{"formula": "potassium iron oxide K3FeO3", "sg": "C2/m", "case": "(11-1)-oriented surface, K termination above K2O", "xc": "r2SCAN+U", "E_SS − E_V (filled surface states) [eV]": 0.11, "direction-averaged surface stress (tensile positive) [N/m]": 0.7}
{"formula": "PbZnSeTe", "sg": "P3m1", "xc": "DFT (r2SCAN)", "m_e* [m_0]": 0.41}
{"formula": "barite-type SrSO4", "case": "Cu interstitial", "xc": "r2SCAN with HSE06 band edges", "(+/2+) level relative to the valence band maximum [eV]": 1.70, "(+/2+) level's depth below the conduction band minimum [eV]": 6.39, "(−/+) level relative to the valence band maximum [eV]": 5.20, "(−/+) level's depth below the conduction band minimum [eV]": 2.89}
{"formula": "CoSb3 skutterudite", "xc": "LAK", "polycrystalline shear modulus G [GPa]": 58.7, "isotropic modulus of elasticity E [GPa]": 139, "ν_iso": 0.182, "C11 [GPa]": 167, "C12 [GPa]": 25.8, "C13 [GPa]": 25.8, "lab value": "shear modulus 60 GPa (skutterudite, 298 K, 99% dense), Young's modulus 136 GPa (skutterudite, 298 K, 99% dense), Poisson's ratio 0.23 (skutterudite, 298 K, 99% dense)"}
{"formula": "ordered In0.25Al0.75Sb0.75As0.25", "sg": "P3m1", "case": "biaxially strained by +1% in the (11-20) plane", "xc": "MS-B86bl", "average volume per atom [Å3/atom]": 30.0}
{"formula": "C6H6Cl2FeN2S2", "sg": "C2/c", "case": "(100)-oriented surface, H termination above C, from the bulk band edges", "xc": "hybrid DFT (HSE06)", "E_vac − E_CBM [eV]": 1.15}
{"formula": "ZrSiO4", "sg": "I41/amd", "case": "F on O's site next to P on Si's site", "xc": "DFT (r2SCAN)", "remark": "some electrons of F_O–P_Si(-4) may be the host's own", "metastable (4−/3−) level relative to the valence band maximum [eV]": 4.75}
{"formula": "TiGeCl6", "sg": "R3", "xc": "a fit to the RPA's screening (on r2SCAN's bands)", "range-separation parameter of the model dielectric function [Å⁻¹]": 1.22}